Within r²SCAN+rVV10, CuHgInTe₃ (space group #8) is found to have a C44 of 22.6 GPa, a C55 of 19.8 GPa, a C66 of 13.5 GPa, a C15 of -2.4 GPa, a C25 of -6.4 GPa and a C35 of 8.2 GPa.
ordered Hf₀.₅Ti₀.₅Al (space group #123) was studied in r²SCAN, where its unscreened Drude plasma energy equals 5.13 eV, its unscreened plasma energy (minimum over polarisation directions) equals 4.72 eV, its energy of the lowest plasmon mode equals 17.06 eV, its −ε′/ε″ (633 nm) equals 0.02, its solar absorptivity of the opaque material equals 43 % and its visible transmittance T_vis at a film thickness of 10 nm equals 28 %.
Within GGA-PBEsol, chalcopyrite NaPN₂ is found to have a minimum optical phonon frequency ω_min at the Γ point (imaginary modes negative) of 149.9 1/cm, a mean κ_lat (T = 300 K) of 15.41 W/(m·K), a c-axis lattice thermal conductivity at 300 K of 14.54 W/(m·K) and an average κL at 300 K (isotopically pure) of 15.41 W/(m·K).
Within HSE, Ba₂Sn(OH)₈ (space group #14) is found to have a calculated bandgap of 5.64 eV.
Ni₂Pd₃Zn (space group #65) was studied in r²SCAN, where its minimum Pd–Zn interatomic distance equals 2.56 Å and its minimum Ni–Pd interatomic distance equals 2.57 Å.
Within r²SCAN, Mn₂MoF₇ (space group #5) is found to have a maximum on-site magnetic moment of 4.21 μB, a magnetization of 0.00 T and an energy by which FM order is favored over the best competing order of -31 meV per magnetic atom.
TlAlF4 (space group C2/c) was studied in r²SCAN, where its minimum Al–F interatomic distance equals 1.77 Å and its minimum Tl–F interatomic distance equals 2.68 Å.
Within r²SCAN+rVV10, RbAgTiCl₆ (space group #149) is found to have a minimum Ti–Cl interatomic distance of 2.35 Å, a minimum Ag–Cl interatomic distance of 2.72 Å and a minimum Rb–Cl interatomic distance of 3.22 Å.
MnCrF₄ (space group #14) was studied in r²SCAN+U, where its isochoric specific heat capacity (298 K) equals 0.709 kJ/(kg K).
Within r²SCAN, ZrNb₃ (space group #225) is found to have a ρ of 8.07 g cm⁻³, an energy above the lowest-energy combination of other phases of 94 meV per atom, a cohesion energy of 6.15 eV/atom and a total density of states (TDOS) at EF of 1.74 per eV per atom.
FePdPtAg (space group P4mm) was studied in r²SCAN, where its ⟨ε2^inter⟩ (800–2500 nm) equals 30.
Co₂Pb₃ (space group #164) was studied in GGA-PBEsol, where its ΔEf equals 0.40 eV/atom.
Cr₂Co₂₁B₆ (space group #225) was studied in r²SCAN, where its net magnetic moment μ equals 0.82 μB/atom.
Within r²SCAN, YInWO6 (space group P42nm) is found to have a ν of the strongest IR band of 329 1/cm, an absolute infrared intensity of the most intense band of 3031 km/mol, a combined IR intensity of all vibrational modes of 12119 km/mol and a maximum polar LO phonon wavenumber of 834 1/cm.
Ba₃As₂P₄N₈O₆ (space group #2) (+2.4% strain along the [001] axis, no transverse cell relaxation) was studied in HSE, where its calculated bandgap equals 5.22 eV.
Within r²SCAN, ScCr2HfS6 (space group R3) is found to have a ΔEf of -1.47 eV/atom.